Computed values

PdV6As (Pm-3, no. 200); DFT-r2SCAN; reflectance (450 nm): 61 %; reflectance (550 nm): 64 %; reflectance (633 nm): 68 %; reflectance (650 nm): 69 %
Ga3AgBa2 (Fmmm, no. 69); DFT-r2SCAN; reflectance (450 nm): 37 %; reflectance (550 nm): 44 %; reflectance (633 nm): 56 %; reflectance (650 nm): 57 %
Ga6Ag2Sr (Immm, no. 71); DFT-r2SCAN; reflectance (450 nm): 59 %; reflectance (550 nm): 62 %; reflectance (633 nm): 61 %; reflectance (650 nm): 61 %
Mg3In11 (Immm); DFT-r2SCAN; reflectance (450 nm): 86 %; reflectance (550 nm): 86 %; reflectance (633 nm): 85 %; reflectance (650 nm): 85 %
Ti5P3 (P63/mcm); DFT-r2SCAN; reflectance (450 nm): 47 %; reflectance (550 nm): 55 %; reflectance (633 nm): 58 %; reflectance (650 nm): 59 %
Mo2GaB (P63/mmc); DFT-r2SCAN; reflectance (450 nm): 45 %; reflectance (550 nm): 43 %; reflectance (633 nm): 46 %; reflectance (650 nm): 48 %
GaAg3Ba (Imma, no. 74); DFT-r2SCAN; reflectance (450 nm): 52 %; reflectance (550 nm): 62 %; reflectance (633 nm): 60 %; reflectance (650 nm): 59 %
AgCu3Pd4 (P4/mmm, no. 123); DFT-r2SCAN; reflectance (450 nm): 55 %; reflectance (550 nm): 59 %; reflectance (633 nm): 62 %; reflectance (650 nm): 62 %
Mn3MoTi2 (P4/mmm, no. 123); DFT-r2SCAN; reflectance (450 nm): 61 %; reflectance (550 nm): 58 %; reflectance (633 nm): 56 %; reflectance (650 nm): 56 %
GaPdMg6 (I4/mmm, no. 139); DFT-r2SCAN; reflectance (450 nm): 82 %; reflectance (550 nm): 82 %; reflectance (633 nm): 82 %; reflectance (650 nm): 82 %
AlFePt2 (P4/mmm, no. 123); DFT-r2SCAN; reflectance (450 nm): 59 %; reflectance (550 nm): 64 %; reflectance (633 nm): 64 %; reflectance (650 nm): 65 %
IrMn3 (P63/mmc, no. 194); DFT-r2SCAN; reflectance (450 nm): 54 %; reflectance (550 nm): 55 %; reflectance (633 nm): 55 %; reflectance (650 nm): 55 %